First-principles data

C15H11BrF3NO2S (P21)
functional: r2SCAN+rVV10
Bader volume averaged over F sites: 15.8 Å3

Y4ScIn5 (P4/mmm)
functional: r2SCAN meta-GGA
Bader volume averaged over Y sites: 18.6 Å3
Bader volume averaged over Sc sites: 13.7 Å3
Bader volume averaged over In sites: 33.6 Å3

Cs2Li12Te7 (P-3, trigonal)
functional: r2SCAN+rVV10
Bader volume averaged over Cs sites: 36.0 Å3
Bader volume averaged over Li sites: 4.2 Å3
Bader volume averaged over Te sites: 57.4 Å3

Sc6Se5Si (C2/m, monoclinic)
functional: r2SCAN meta-GGA
Bader volume averaged over Sc sites: 11.5 Å3
Bader volume averaged over Si sites: 29.6 Å3
Bader volume averaged over Se sites: 29.5 Å3

Bi2ClO4Sc (P4/mmm, tetragonal)
functional: r2SCAN meta-GGA
Bader volume averaged over Bi sites: 19.5 Å3
Bader volume averaged over Sc sites: 8.7 Å3
Bader volume averaged over O sites: 12.8 Å3
Bader volume averaged over Cl sites: 27.4 Å3

Gd5P12Ru19 (P-62m, hexagonal)
functional: r2SCAN meta-GGA
Bader volume averaged over Gd sites: 15.6 Å3
Bader volume averaged over Ru sites: 15.4 Å3
Bader volume averaged over P sites: 13.7 Å3

C14H15N5O4 (P-1, triclinic)
functional: r2SCAN+rVV10
Bader volume averaged over C sites: 9.1 Å3
Bader volume averaged over H sites: 5.9 Å3
Bader volume averaged over O sites: 16.0 Å3
Bader volume averaged over N sites: 12.0 Å3

Fe2Na2OSe2 (I4/mmm, tetragonal)
functional: r2SCAN meta-GGA
Bader volume averaged over Na sites: 9.2 Å3
Bader volume averaged over Fe sites: 10.9 Å3
Bader volume averaged over O sites: 12.2 Å3
Bader volume averaged over Se sites: 34.8 Å3

Cd2Cl9Cs3Ge (P-3m1, trigonal)
functional: r2SCAN+rVV10
Bader volume averaged over Cs sites: 36.9 Å3
Bader volume averaged over Cd sites: 15.5 Å3
Bader volume averaged over Ge sites: 15.4 Å3
Bader volume averaged over Cl sites: 30.2 Å3

La6PdZn (I4/mmm)
functional: r2SCAN meta-GGA
Bader volume averaged over La sites: 32.6 Å3
Bader volume averaged over Pd sites: 31.5 Å3
Bader volume averaged over Zn sites: 27.4 Å3

O7OsY3 (C2221, orthorhombic)
functional: r2SCAN meta-GGA
Bader volume averaged over Y sites: 12.3 Å3
Bader volume averaged over Os sites: 11.1 Å3
Bader volume averaged over O sites: 13.5 Å3

Ba4AlAs4 (P42/nmc)
functional: r2SCAN+rVV10
Bader volume averaged over Ba sites: 29.8 Å3
Bader volume averaged over Al sites: 7.6 Å3
Bader volume averaged over As sites: 43.6 Å3

Na4HfO4 (P-1)
functional: r2SCAN meta-GGA
Bader volume averaged over Na sites: 9.1 Å3
Bader volume averaged over Hf sites: 13.3 Å3
Bader volume averaged over O sites: 21.1 Å3

HfO4Rb4 (P-1, triclinic)
functional: r2SCAN meta-GGA
Bader volume averaged over Rb sites: 27.0 Å3
Bader volume averaged over Hf sites: 13.5 Å3
Bader volume averaged over O sites: 20.4 Å3

K3AgF4 (I4/mmm)
functional: r2SCAN meta-GGA
Bader volume averaged over K sites: 18.7 Å3
Bader volume averaged over Ag sites: 21.3 Å3
Bader volume averaged over F sites: 16.0 Å3

RbKRuCl6 (P312)
functional: r2SCAN+rVV10
Bader volume averaged over Rb sites: 29.1 Å3
Bader volume averaged over K sites: 21.2 Å3
Bader volume averaged over Ru sites: 12.5 Å3
Bader volume averaged over Cl sites: 33.0 Å3